Simulation summary

Q: What does PBE give for MgTe [F-43m]?
A: The unit cell volume (Z = 4) is 275.6 Å³.